We ran DFT (r2SCAN) on Y2Ir4AlSn3 (P-4m2, #115) and found that its stiffness coefficient c11 is 157 GPa, its stiffness coefficient c12 is 140 GPa, its stiffness coefficient c13 is 132 GPa, its stiffness coefficient c33 is 205 GPa and its stiffness coefficient c66 is 46.3 GPa.
We ran r2SCAN+rVV10 on YSc5Sb6 (C2/m, #12) and found that its stiffness coefficient c44 is 56.6 GPa, its stiffness coefficient c55 is 56.3 GPa, its stiffness coefficient c66 is 42.0 GPa, its stiffness coefficient c15 is -19.9 GPa, its stiffness coefficient c25 is 20.0 GPa and its stiffness coefficient c35 is -0.1 GPa.
When Hf3S (Cmcm, #63) is calculated with DFT (r2SCAN), the stiffness coefficient c44 is 55.3 GPa, the stiffness coefficient c55 is 90.9 GPa and the stiffness coefficient c66 is 65.9 GPa.
When CaAgZnSi2 (I-4m2, #119) is calculated with DFT (r2SCAN), the stiffness coefficient c11 is 149 GPa, the stiffness coefficient c12 is 36.5 GPa, the stiffness coefficient c13 is 49.2 GPa, the stiffness coefficient c33 is 173 GPa, the stiffness coefficient c44 is 57.0 GPa and the stiffness coefficient c66 is 32.9 GPa.
We ran r2SCAN+rVV10 on C8H20Cu4N2O18P4 (P-1, #2) and found that its stiffness coefficient c11 is 133 GPa, its stiffness coefficient c12 is 36.4 GPa, its stiffness coefficient c13 is 26.0 GPa, its stiffness coefficient c22 is 75.7 GPa, its stiffness coefficient c23 is 31.3 GPa and its stiffness coefficient c33 is 47.1 GPa.
We ran DFT (r2SCAN) on Mg2NbPt9 (P4/mmm, #123) and found that its stiffness coefficient c11 is 327 GPa, its stiffness coefficient c12 is 173 GPa, its stiffness coefficient c13 is 175 GPa, its stiffness coefficient c33 is 317 GPa, its stiffness coefficient c44 is 120 GPa and its stiffness coefficient c66 is 121 GPa.
When Mn3Si3O10 (C2/c, #15) is calculated with r2SCAN+U, the stiffness coefficient c44 is 58.9 GPa, the stiffness coefficient c55 is 62.6 GPa, the stiffness coefficient c66 is 58.8 GPa, the stiffness coefficient c15 is -52.3 GPa, the stiffness coefficient c25 is -11.2 GPa and the stiffness coefficient c35 is -43.1 GPa.
When Y3Se (R-3m, #166) is calculated with r2SCAN+rVV10, the stiffness coefficient c11 is 105 GPa, the stiffness coefficient c12 is 23.7 GPa, the stiffness coefficient c13 is 29.0 GPa, the stiffness coefficient c33 is 114 GPa, the stiffness coefficient c44 is 31.5 GPa and the stiffness coefficient c14 is 16.9 GPa.
We ran r2SCAN+rVV10 on GeAsS (Pnna, #52) and found that its stiffness coefficient c44 is 9.6 GPa, its stiffness coefficient c55 is 11.5 GPa and its stiffness coefficient c66 is 50.3 GPa.
We ran DFT (r2SCAN) on YSc5P6 (C2/m, #12) and found that its stiffness coefficient c46 is 17.2 GPa.
When Bi4Si3O12 (I-43d, #220) is calculated with DFT (r2SCAN), the stiffness coefficient c11 is 144 GPa, the stiffness coefficient c12 is 26.0 GPa and the stiffness coefficient c44 is 53.5 GPa.
When CaCdGe (P-62m) is calculated with DFT (r2SCAN), the stiffness coefficient c11 is 111 GPa, the stiffness coefficient c12 is 26.3 GPa, the stiffness coefficient c13 is 30.5 GPa, the stiffness coefficient c33 is 106 GPa and the stiffness coefficient c44 is 42.4 GPa.
We ran DFT (r2SCAN) on V2O5 (Cc, #9) and found that its stiffness coefficient c44 is 12.6 GPa, its stiffness coefficient c55 is 39.1 GPa, its stiffness coefficient c66 is 44.6 GPa, its stiffness coefficient c15 is -41.3 GPa, its stiffness coefficient c25 is -0.7 GPa and its stiffness coefficient c35 is -28.5 GPa.
We ran r2SCAN+rVV10 on Sr3Au2Bi2 (C2/m) and found that its stiffness coefficient c44 is 26.8 GPa, its stiffness coefficient c55 is 22.0 GPa, its stiffness coefficient c66 is 13.2 GPa, its stiffness coefficient c15 is 6.1 GPa, its stiffness coefficient c25 is 0.4 GPa and its stiffness coefficient c35 is 9.3 GPa.
We ran DFT (r2SCAN) on HfTaNb4 (C2/m, #12) and found that its stiffness coefficient c11 is 208 GPa, its stiffness coefficient c12 is 133 GPa, its stiffness coefficient c13 is 141 GPa, its stiffness coefficient c22 is 236 GPa, its stiffness coefficient c23 is 116 GPa and its stiffness coefficient c33 is 218 GPa.
We ran DFT (r2SCAN) on V2Te3 (P2_1/m, #11) and found that its stiffness coefficient c11 is 85.3 GPa, its stiffness coefficient c12 is 27.3 GPa, its stiffness coefficient c13 is 29.9 GPa, its stiffness coefficient c22 is 97.8 GPa, its stiffness coefficient c23 is 34.9 GPa and its stiffness coefficient c33 is 76.0 GPa.
When Bi5Fe2O12 (C2/m, #12) is calculated with r2SCAN+U, the stiffness coefficient c11 is 207 GPa, the stiffness coefficient c12 is 92.9 GPa, the stiffness coefficient c13 is 104 GPa, the stiffness coefficient c22 is 200 GPa, the stiffness coefficient c23 is 98.3 GPa and the stiffness coefficient c33 is 195 GPa.
When K7CaY2B15O30 (R32) is calculated with DFT (r2SCAN), the stiffness coefficient c11 is 64.7 GPa, the stiffness coefficient c12 is 22.5 GPa, the stiffness coefficient c13 is 33.8 GPa, the stiffness coefficient c33 is 76.2 GPa, the stiffness coefficient c44 is 34.3 GPa and the stiffness coefficient c14 is 19.5 GPa.
When Sr4NiO6 (R-3c, #167) is calculated with r2SCAN+U, the stiffness coefficient c11 is 176 GPa, the stiffness coefficient c12 is 65.0 GPa, the stiffness coefficient c13 is 54.6 GPa, the stiffness coefficient c33 is 224 GPa, the stiffness coefficient c44 is 55.4 GPa and the stiffness coefficient c14 is 2.2 GPa.
We ran r2SCAN+U on Mg2Ni2RhO6 (C2/m, #12) and found that its stiffness coefficient c44 is 99.1 GPa, its stiffness coefficient c55 is 86.4 GPa, its stiffness coefficient c66 is 87.5 GPa, its stiffness coefficient c15 is -1.9 GPa, its stiffness coefficient c25 is 9.5 GPa and its stiffness coefficient c35 is 4.6 GPa.
When AgCd2GaSe4 (Cm, #8) is calculated with r2SCAN+rVV10, the stiffness coefficient c46 is -1.1 GPa.
We ran DFT (r2SCAN) on V4MnRu5 (P4/mmm) and found that its stiffness coefficient c11 is 383 GPa, its stiffness coefficient c12 is 182 GPa, its stiffness coefficient c13 is 161 GPa, its stiffness coefficient c33 is 334 GPa, its stiffness coefficient c44 is 108 GPa and its stiffness coefficient c66 is 116 GPa.
When Ba2PbB6O12 (R-3c) is calculated with DFT (r2SCAN), the stiffness coefficient c11 is 134 GPa, the stiffness coefficient c12 is 61.0 GPa, the stiffness coefficient c13 is 28.1 GPa, the stiffness coefficient c33 is 44.9 GPa, the stiffness coefficient c44 is 6.7 GPa and the stiffness coefficient c14 is 4.4 GPa.
When Ba7Bi4O (C2/m) is calculated with r2SCAN+rVV10, the stiffness coefficient c11 is 40.1 GPa, the stiffness coefficient c12 is 14.5 GPa, the stiffness coefficient c13 is 13.0 GPa, the stiffness coefficient c22 is 39.6 GPa, the stiffness coefficient c23 is 22.8 GPa and the stiffness coefficient c33 is 35.1 GPa.
When C2H6N4S (P-1, #2) is calculated with r2SCAN+rVV10, the stiffness coefficient c11 is 13.9 GPa, the stiffness coefficient c12 is 9.3 GPa, the stiffness coefficient c13 is 10.0 GPa, the stiffness coefficient c22 is 26.9 GPa, the stiffness coefficient c23 is 15.8 GPa and the stiffness coefficient c33 is 30.6 GPa.
We ran DFT (r2SCAN) on ZnBe2S3 (Fdd2) and found that its stiffness coefficient c44 is 71.2 GPa, its stiffness coefficient c55 is 71.0 GPa and its stiffness coefficient c66 is 38.5 GPa.
We ran DFT (r2SCAN) on Lu5Ge3 (P63/mcm) and found that its stiffness coefficient c11 is 193 GPa, its stiffness coefficient c12 is 49.6 GPa, its stiffness coefficient c13 is 33.6 GPa, its stiffness coefficient c33 is 143 GPa and its stiffness coefficient c44 is 58.8 GPa.
When Sr2MgAu4Ge3 (P-4m2, #115) is calculated with DFT (r2SCAN), the stiffness coefficient c11 is 121 GPa, the stiffness coefficient c12 is 35.5 GPa, the stiffness coefficient c13 is 64.1 GPa, the stiffness coefficient c33 is 113 GPa, the stiffness coefficient c44 is 31.4 GPa and the stiffness coefficient c66 is 22.7 GPa.
We ran DFT (r2SCAN) on YRhGe2 (Immm, #71) and found that its stiffness coefficient c11 is 202 GPa, its stiffness coefficient c12 is 57.3 GPa, its stiffness coefficient c13 is 98.4 GPa, its stiffness coefficient c22 is 247 GPa, its stiffness coefficient c23 is 78.4 GPa and its stiffness coefficient c33 is 182 GPa.
When ordered In0.25Al0.75N (Cm, #8) is calculated with DFT (r2SCAN), the stiffness coefficient c44 is 98.7 GPa, the stiffness coefficient c55 is 108 GPa, the stiffness coefficient c66 is 96.0 GPa, the stiffness coefficient c15 is 20.3 GPa, the stiffness coefficient c25 is -9.5 GPa and the stiffness coefficient c35 is -6.9 GPa.
We ran DFT (r2SCAN) on Co3NiSb12 (R-3, #148) and found that its stiffness coefficient c11 is 162 GPa, its stiffness coefficient c12 is 47.9 GPa, its stiffness coefficient c13 is 54.8 GPa, its stiffness coefficient c33 is 155 GPa, its stiffness coefficient c44 is 63.5 GPa and its stiffness coefficient c14 is -10.6 GPa.
We ran DFT (r2SCAN) on Ti4CuSi4 (C2/m, #12) and found that its stiffness coefficient c44 is 127 GPa, its stiffness coefficient c55 is 90.0 GPa, its stiffness coefficient c66 is 94.1 GPa, its stiffness coefficient c15 is 0.5 GPa, its stiffness coefficient c25 is -4.5 GPa and its stiffness coefficient c35 is 8.0 GPa.